Calculated properties

With r2SCAN meta-GGA, we obtain for YCrSe3 (Pnma) a mean Bader basin volume (Y) of 15.4 Å³, a mean Bader basin volume (Cr) of 10.6 Å³ and a mean Bader basin volume (Se) of 27.2 Å³.